When V2MoB4 in Immm is calculated with DFT (r2SCAN), the ΔE<sub>f</sub> is -0.70 eV per atom.

We ran DFT (r2SCAN) on Mg<sub>2</sub>Ir<sub>2</sub>B in Cmmm and found that its Ir 5d projected DOS at the Fermi level (states/eV per Ir atom) is 0.17 and its B 2p projected DOS at the Fermi level (states/eV per B atom) is 0.097.

When SrGa3Al in I4mm is calculated with DFT (r2SCAN), the bulk modulus B<sub>0</sub> is 58 GPa.

We ran vdW-DF2 on In<sub>2</sub>BiSbSe<sub>4</sub> in P2/m ((001)-plane biaxial strain: +1.6%) (remark: without LO-TO splitting) and found that its highest optical phonon frequency at Γ is 127 cm^-1.

When Ba<sub>2</sub>InCrTe<sub>5</sub> in Cmc2<sub>1</sub> is calculated with r²SCAN+rVV10, the bulk modulus B<sub>0</sub> is 32 GPa.

We ran DFT (r2SCAN) on Sc4GaSnN2 in P-6m2 and found that its interband part of Im ε(ω) at a photon energy of 3 eV is 10 and its interband part of Im ε(ω) at a photon energy of 5 eV is 8.9.

When CoMnGaO4 in P4122 is calculated with r²SCAN+U, the ΔE<sub>f</sub> is -1.83 eV per atom.

We ran DFT (r2SCAN) on the Zn<sub>2</sub>SnGeN<sub>4</sub> (101) surface in I-4 (outermost layer half a plane of Zn, subsurface N and Sn and, on the other side, outermost layer half a plane of Zn, subsurface N and Zn) and found that its average surface formation energy is 2.25 J/m2 and its mean tensile surface stress averaged over in-plane directions is 0.0 N/m.

We ran DFT (r2SCAN) on CsTaB<sub>2</sub>O<sub>6</sub> in Pmn2<sub>1</sub> and found that its ion-clamped dielectric constant is 3.21, its ionic permittivity is 10.9, its optical index n is 1.79, its birefringence δ is 0.022, its reflectance in the transparent region below the gap is 0.080 and its electronic polarisability is 14.8 Å³ per formula unit.

When Ca2Pt2AsP in Pmc21 is calculated with DFT (r2SCAN), the electric field gradient V<sub>zz</sub> at As is -13.7 ×10²¹ V/m², the EFG asymmetry (As) is 0.14, the modulus of the arsenic nuclear quadrupole coupling e²Qq/h is 103 MHz, the highest nuclear quadrupole resonance frequency of arsenic is 51.7 MHz, the electric field gradient V<sub>zz</sub> at P is -4.58 ×10²¹ V/m² and the EFG asymmetry (P) is 0.95.

We ran HLE17 on ZnGa<sub>2</sub>GeO<sub>6</sub> in P-3m1 (remark: doubtful: the gap is so narrow that the bands may be inverted) and found that its hole effective mass m<sub>h</sub>* harmonically averaged over directions is 1.924 m_e.

We ran r²SCAN+rVV10 on cubic HoHg(110) on trigonal MgCl<sub>2</sub>(0001) and found that its shortest distance across the interface is 3.32 Å and its interface dipole (ID) is 0.89 eV.

We ran HSEsol on NaCaAt<sub>3</sub> in P6<sub>3</sub>/mmc (external pressure of 3 GPa) and found that its calculated minimum vertical band gap is 2.227 eV.

We ran DFT (r2SCAN) on Ti<sub>6</sub>TaIn in R-3m and found that its interband ε<sub>2</sub> averaged over 800–2500 nm is 37.

We ran r²SCAN with HSE06 band edges on Ca<sub>i</sub> in calcium cyanamide in R-3m (remark: further charges may be stable) and found that its zero-phonon energy for hole capture at a centre of charge +1 is 2.49 eV, its relaxation energy for hole capture in charge state +1 is 0.68 eV, its average phonon energy ⟨ħω⟩ for hole trapping at a defect of charge +1 is 76 meV, its lower bound to the Huang-Rhys S factor for hole capture at a centre in charge state +1 is 9.0, its crossing-point barrier for nonradiative multiphonon hole capture by the center in charge state +1 is 1.19 eV and its photoluminescence peak energy for radiative recombination of a valence-band hole with the defect in charge state +1 is 1.80 eV.

When BiSbS2Br2 in P-1 is calculated with r²SCAN+D3(BJ), the average electron effective mass is 0.32 m_e.

When ZnScGaSe<sub>2</sub>STe in P1 is calculated with DFT (PBEsol), the average ε<sub>∞</sub> is 7.528 and the directionally averaged long-wavelength refractive index is 2.744.

When Sr3In2Ge2 in Immm is calculated with DFT (r2SCAN), the indium 5s occupation number per atom is 1.2, the mean energy of the filled indium 5s states measured from the Fermi level is -6.00 eV, the indium 5p occupation number per atom is 2.5, the mean energy of the filled indium 5p states measured from the Fermi level is -2.51 eV, the germanium 4s occupation number per atom is 1.5 and the mean energy of the filled germanium 4s states measured from the Fermi level is -8.20 eV.

When WMnRh2 in P4/mmm is calculated with r²SCAN + spin-orbit coupling, the magnetocrystalline anisotropy K is 2.25 MJ/m³, the magnetocrystalline energy is 0.79 meV per magnetic atom, the magnetic hardness parameter κ is 3.13, the upper limit of the energy product is 57 kJ/m³ and the spin-only saturation magnetization μ₀M_s is 0.54 T.

We ran DFT (r2SCAN) on the KLiMg<sub>2</sub>Sb<sub>2</sub> (0001) surface in P-3m1 (remark: may be polar) and found that its surface energy is 0.64 J/m2.

We ran DFT (LDA) on V<sub>2</sub>NbSi<sub>2</sub> in P4/mbm (constrained to the Ti<sub>2</sub>NbSi<sub>2</sub> lattice) and found that its DOS near E<sub>F</sub> (about ±0.2 eV) is 0.875 states/eV per atom.

We ran r²SCAN+rVV10 on Cu<sub>2</sub>Be<sub>2</sub>GeO<sub>5</sub> in P2<sub>1</sub>/m and found that its density is 5.51 g cm⁻³, its decomposition energy (negative if stable) is 64 meV/atom and its E<sub>coh</sub> is 5.31 eV per atom.

We ran revTPSS on Re<sub>3</sub>Ni<sub>7</sub> in C2/m and found that its density is 13.90 g cm⁻³ and its total DOS at the Fermi energy is 0.93 per eV per atom.

We ran a dielectric-dependent hybrid + spin-orbit coupling on β-Al0.25Ga1.75O3/β-Al1.25Ga0.75O3 on β-Al0.25Ga1.75O3(001) and found that its ΔE<sub>c</sub> (β-Al<sub>1.25</sub>Ga<sub>0.75</sub>O<sub>3</sub> relative to β-Al<sub>0.25</sub>Ga<sub>1.75</sub>O<sub>3</sub>) is 0.935 eV, its calculated bandgap of β-Al<sub>0.25</sub>Ga<sub>1.75</sub>O<sub>3</sub> is 5.30 eV and its calculated bandgap of β-Al<sub>1.25</sub>Ga<sub>0.75</sub>O<sub>3</sub> is 6.41 eV.